Calculated properties

Q: What does AMSET without the carriers' screening of phonons (r2SCAN's bands fitted to HSE06's, with spin-orbit coupling) give for PoSe2 in P-3m1 (temperature: 600, bands: hse06, carriers: holes, doping: 19)?
A: The share of polar phonons in the pure crystal's scattering of holes at 600 K is 81 % and the rate at which polar phonons scatter holes in the pure crystal at 600 K is 123.7 per ps.

Task: estimate the AMSET without the carriers' screening of phonons (r2SCAN's bands fitted to HSE06's, with spin-orbit coupling) result for SbSe2 in C2/m.
Answer: share of polar phonons in the pure crystal's scattering of holes at 600 K 96 %, ratio of the best axis's peak power factor with holes at 600 K by AMSET to the worst axis's at that doping 16.9, peak power factor with holes at 600 K by AMSET along the best axis 18.2 μW/(cm K²), conductivity with 10¹⁹ holes per cm³ at 600 K by AMSET 48 S/cm and mobility with 10¹⁹ holes per cm³ at 600 K by AMSET 30 cm²/(V s)